First-principles data

formula & space group & system & functional & remark & result \\
\hline
YSc$_2$N$_3$ & P$\bar{3}$m1 & Mg$_{Y}$, in the growth that favours it most & r2SCAN with HSE06 band edges & - & defect formation energy of the 0 charge state for E$_F$ at the valence band edge 1.19 eV; defect formation energy of the -1 charge state for E$_F$ at the valence band edge 1.19 eV \\
rhombohedral Sb2Te3 & R-3m & Te vacancy, site 6c at 0 0 0.21, in the growth that favours it most & r2SCAN+rVV10 with HSE06 band edges & further charges may be stable & defect formation energy of the +2 charge state for E$_F$ at the valence band edge 1.01 eV; defect formation energy of the 0 charge state for E$_F$ at the valence band edge 1.22 eV \\
Hg$_2$P$_2$Se$_6$ & C2/c & S$_{Se}$, site 8f at 0.12 0.42 0.12, in the growth that favours it most & r2SCAN+rVV10 with HSE06 band edges & - & defect formation energy of the 0 charge state for E$_F$ at the valence band edge 0.06 eV; defect formation energy of the -1 charge state for E$_F$ at the valence band edge 2.60 eV; defect formation energy of the -2 charge state for E$_F$ at the valence band edge 3.93 eV \\
kesterite Cu2BeSnSe4 & - & Cu-site Er, Wyckoff 2a (0, 0, 0), at the chemical potential limit that most favors the defect & r2SCAN with HSE06 band edges & further charges may be stable & defect formation energy of the +2 charge state for E$_F$ at the valence band edge 1.24 eV; defect formation energy of the +1 charge state for E$_F$ at the valence band edge 2.35 eV; defect formation energy of the 0 charge state for E$_F$ at the valence band edge 2.95 eV \\
CaSc2TiO6 & R3 & Mn on Sc's site, site 3a at 0 0 0.22, in the growth that favours it most & r2SCAN with HSE06 band edges & further charges may be stable & defect formation energy of the +2 charge state for E$_F$ at the valence band edge -3.37 eV; defect formation energy of the +1 charge state for E$_F$ at the valence band edge -2.69 eV; defect formation energy of the -1 charge state for E$_F$ at the valence band edge 3.60 eV; defect formation energy of the -2 charge state for E$_F$ at the valence band edge 9.39 eV \\
yttrium pentaphosphide (YP$_5$) & P2$_1$/m & Se$_{P}$, site 4f at 0.29 0.53 0.4, in the growth that favours it most & r2SCAN with HSE06 band edges & further charges may be stable & defect formation energy of the +1 charge state for E$_F$ at the valence band edge 0.58 eV; defect formation energy of the 0 charge state for E$_F$ at the valence band edge 1.25 eV \\
NaBa$_4$Sb$_3$O$_{12}$ & Im$\bar{3}$m & Si$_{Sb}$, in the growth that favours it most & r2SCAN with HSE06 band edges & further charges may be stable & defect formation energy of the +1 charge state for E$_F$ at the valence band edge 1.73 eV; defect formation energy of the 0 charge state for E$_F$ at the valence band edge 2.36 eV; defect formation energy of the -1 charge state for E$_F$ at the valence band edge 3.74 eV \\
Cs$_2$Ni$_3$S$_4$ & P6$_3$/mmc & S$_{i}$, in the growth that favours it most & r2SCAN+rVV10 with HSE06 band edges & further charges may be stable & defect formation energy of the 0 charge state for E$_F$ at the valence band edge 0.14 eV \\
β-gallium oxide & - & F$_{i}$, in the growth that favours it most & r2SCAN with HSE06 band edges & - & defect formation energy of the +3 charge state for E$_F$ at the valence band edge 0.14 eV; defect formation energy of the +2 charge state for E$_F$ at the valence band edge 0.41 eV; defect formation energy of the +1 charge state for E$_F$ at the valence band edge 1.38 eV; defect formation energy of the 0 charge state for E$_F$ at the valence band edge 3.44 eV; defect formation energy of the -1 charge state for E$_F$ at the valence band edge 4.97 eV \\
SrTiO3 & Imma & N on O's site, site 8g at 0.25 0.51 0.25, in the growth that favours it most & r2SCAN with HSE06 band edges & further charges may be stable; By its imaginary polar vibration the perfect crystal would distort at 0 K, and these numbers are for the undistorted form & defect formation energy of the +3 charge state for E$_F$ at the valence band edge -2.07 eV; defect formation energy of the +2 charge state for E$_F$ at the valence band edge -0.96 eV; defect formation energy of the +1 charge state for E$_F$ at the valence band edge 0.83 eV; defect formation energy of the 0 charge state for E$_F$ at the valence band edge 2.15 eV; defect formation energy of the -1 charge state for E$_F$ at the valence band edge 3.54 eV \\
tetragonal rutile tin dioxide & - & Al$_{i}$, in the growth that favours it most & r2SCAN with HSE06 band edges & further charges may be stable & defect formation energy of the +3 charge state for E$_F$ at the valence band edge -5.19 eV; defect formation energy of the +2 charge state for E$_F$ at the valence band edge -2.57 eV; defect formation energy of the 0 charge state for E$_F$ at the valence band edge 2.99 eV \\
barium dititanate (BaTi$_2$O$_5$) & Pnma & Fe$_{Ti}$, site 4c at 0.27 0.25 0.9, in the growth that favours it most & r2SCAN with HSE06 band edges & - & defect formation energy of the 0 charge state for E$_F$ at the valence band edge 0.95 eV; defect formation energy of the -1 charge state for E$_F$ at the valence band edge 3.19 eV; defect formation energy of the -2 charge state for E$_F$ at the valence band edge 7.24 eV \\
RbBS$_3$ & P2$_1$/c & V$_{B}$, in the growth that favours it most & r2SCAN with HSE06 band edges & further charges may be stable & defect formation energy of the +1 charge state for E$_F$ at the valence band edge 0.95 eV; defect formation energy of the 0 charge state for E$_F$ at the valence band edge 1.62 eV; defect formation energy of the -1 charge state for E$_F$ at the valence band edge 2.65 eV; defect formation energy of the -2 charge state for E$_F$ at the valence band edge 5.10 eV; defect formation energy of the -3 charge state for E$_F$ at the valence band edge 7.73 eV \\
HgCdSeS & R3m & Li$_{Hg}$, in the growth that favours it most & r2SCAN+rVV10 with HSE06 band edges & - & defect formation energy of the 0 charge state for E$_F$ at the valence band edge 0.60 eV; defect formation energy of the -1 charge state for E$_F$ at the valence band edge 0.64 eV \\
zincblende zinc telluride & - & Ta$_{Zn}$, in the growth that favours it most & r2SCAN+rVV10 with HSE06 band edges & - & defect formation energy of the +3 charge state for E$_F$ at the valence band edge 1.33 eV; defect formation energy of the +2 charge state for E$_F$ at the valence band edge 1.27 eV; defect formation energy of the +1 charge state for E$_F$ at the valence band edge 1.49 eV; defect formation energy of the 0 charge state for E$_F$ at the valence band edge 3.14 eV; defect formation energy of the -1 charge state for E$_F$ at the valence band edge 5.50 eV \\
scandium oxychloride (ScOCl) & Pmmn & V$_{O}$, in the growth that favours it most & r2SCAN+rVV10 with HSE06 band edges & - & defect formation energy of the +2 charge state for E$_F$ at the valence band edge -6.00 eV; defect formation energy of the +1 charge state for E$_F$ at the valence band edge -3.25 eV; defect formation energy of the 0 charge state for E$_F$ at the valence band edge 0.48 eV; defect formation energy of the -1 charge state for E$_F$ at the valence band edge 5.84 eV; defect formation energy of the -2 charge state for E$_F$ at the valence band edge 11.63 eV \\
indium gallium zinc oxide (ZnInGaO$_4$) & R3m & Mg$_{Ga}$, in the growth that favours it most & r2SCAN with HSE06 band edges & further charges may be stable & defect formation energy of the +1 charge state for E$_F$ at the valence band edge 1.43 eV; defect formation energy of the 0 charge state for E$_F$ at the valence band edge 1.38 eV; defect formation energy of the -1 charge state for E$_F$ at the valence band edge 2.22 eV \\
CdZn$_2$Te$_3$ & Cc & H$_{i}$, in the growth that favours it most & r2SCAN+rVV10 with HSE06 band edges & - & defect formation energy of the +1 charge state for E$_F$ at the valence band edge 1.22 eV; defect formation energy of the -1 charge state for E$_F$ at the valence band edge 3.28 eV \\
Ca2SiS4 & Pnma & Si vacancy, in the growth that favours it most & r2SCAN with HSE06 band edges & further charges may be stable & defect formation energy of the -4 charge state for E$_F$ at the valence band edge 14.04 eV \\
SrHg$_2$O$_2$Cl$_2$ & P2$_1$/c & Hg$_{Sr}$, in equilibrium with the phases into which the crystal would decompose & r2SCAN with HSE06 band edges & - & defect formation energy of the -1 charge state for E$_F$ at the valence band edge 4.31 eV; defect formation energy of the -2 charge state for E$_F$ at the valence band edge 7.78 eV \\
RbCu$_2$VS$_4$ & Ama2 & H$_{i}$, in the growth that favours it most & r2SCAN with HSE06 band edges & - & defect formation energy of the +1 charge state for E$_F$ at the valence band edge 0.55 eV; defect formation energy of the 0 charge state for E$_F$ at the valence band edge 1.51 eV; defect formation energy of the -1 charge state for E$_F$ at the valence band edge 3.73 eV \\
BiCuPdSe$_3$ & P2$_1$2$_1$2$_1$ & V$_{Pd}$, in the growth that favours it most & r2SCAN with HSE06 band edges & - & defect formation energy of the +2 charge state for E$_F$ at the valence band edge 1.19 eV; defect formation energy of the +1 charge state for E$_F$ at the valence band edge 1.81 eV; defect formation energy of the 0 charge state for E$_F$ at the valence band edge 1.58 eV; defect formation energy of the -1 charge state for E$_F$ at the valence band edge 2.20 eV; defect formation energy of the -2 charge state for E$_F$ at the valence band edge 2.48 eV \\
MgBeSn2P4 & I-4 & O on P's site, in the growth that favours it most & r2SCAN with HSE06 band edges & - & defect formation energy of the +1 charge state for E$_F$ at the valence band edge 2.48 eV; defect formation energy of the 0 charge state for E$_F$ at the valence band edge 3.00 eV; defect formation energy of the -1 charge state for E$_F$ at the valence band edge 3.88 eV \\
La$_2$W$_2$O$_9$ & P$\bar{1}$ & Mg$_{La}$, site 2i at 0.34 0.85 0.74, in the growth that favours it most & r2SCAN with HSE06 band edges & further charges may be stable & defect formation energy of the +2 charge state for E$_F$ at the valence band edge 1.03 eV; defect formation energy of the +1 charge state for E$_F$ at the valence band edge 1.91 eV; defect formation energy of the 0 charge state for E$_F$ at the valence band edge 2.95 eV; defect formation energy of the -1 charge state for E$_F$ at the valence band edge 4.17 eV \\
Y2ScInS6 & R3 & Sm on Y's site, site 3a at 0 0 0.5, in the growth that favours it most & r2SCAN with HSE06 band edges & - & defect formation energy of the +2 charge state for E$_F$ at the valence band edge -0.40 eV; defect formation energy of the 0 charge state for E$_F$ at the valence band edge 0.22 eV; defect formation energy of the -2 charge state for E$_F$ at the valence band edge 5.98 eV \\
pyrite-type ruthenium diselenide & - & S$_{Se}$, in the growth that favours it most & r2SCAN with HSE06 band edges & - & defect formation energy of the 0 charge state for E$_F$ at the valence band edge 0.21 eV \\
lanthanum zirconate (La$_2$Zr$_2$O$_7$) & C2/m & Zr$_{i}$, in the growth that favours it most & r2SCAN with HSE06 band edges & further charges may be stable & defect formation energy of the +4 charge state for E$_F$ at the valence band edge -12.73 eV; defect formation energy of the +3 charge state for E$_F$ at the valence band edge -9.56 eV; defect formation energy of the +2 charge state for E$_F$ at the valence band edge -5.72 eV; defect formation energy of the +1 charge state for E$_F$ at the valence band edge -1.44 eV; defect formation energy of the 0 charge state for E$_F$ at the valence band edge 3.33 eV; defect formation energy of the -1 charge state for E$_F$ at the valence band edge 8.59 eV \\
Cd$_2$BeO$_3$ & Cmc2$_1$ & V$_{Cd}$, in the growth that favours it most & r2SCAN with HSE06 band edges & - & defect formation energy of the +4 charge state for E$_F$ at the valence band edge 2.39 eV; defect formation energy of the +2 charge state for E$_F$ at the valence band edge 1.98 eV; defect formation energy of the 0 charge state for E$_F$ at the valence band edge 3.67 eV; defect formation energy of the -1 charge state for E$_F$ at the valence band edge 4.03 eV; defect formation energy of the -2 charge state for E$_F$ at the valence band edge 5.38 eV \\
AgCdInS$_3$ & Cm & Sr$_{Ag}$, in the growth that favours it most & r2SCAN+rVV10 with HSE06 band edges & - & defect formation energy of the +1 charge state for E$_F$ at the valence band edge 0.55 eV; defect formation energy of the 0 charge state for E$_F$ at the valence band edge 1.78 eV \\
2H-tin disulfide & P$\bar{3}$m1 & Fe$_{Sn}$, in the growth that favours it most & r2SCAN+rVV10 with HSE06 band edges & further charges may be stable & defect formation energy of the -2 charge state for E$_F$ at the valence band edge 4.81 eV \\
SrMg$_2$S$_3$ & P$\bar{3}$m1 & La$_{Sr}$, in the growth that favours it most & r2SCAN with HSE06 band edges & further charges may be stable & defect formation energy of the +1 charge state for E$_F$ at the valence band edge -2.34 eV; defect formation energy of the -1 charge state for E$_F$ at the valence band edge 4.16 eV; defect formation energy of the -2 charge state for E$_F$ at the valence band edge 7.88 eV \\
WSb$_2$O$_6$ & P$\bar{1}$ & Cl$_{O}$, site 2i at 0.31 0.12 0.44, in the growth that favours it most & r2SCAN with HSE06 band edges & further charges may be stable & defect formation energy of the +1 charge state for E$_F$ at the valence band edge -0.78 eV; defect formation energy of the 0 charge state for E$_F$ at the valence band edge 1.65 eV \\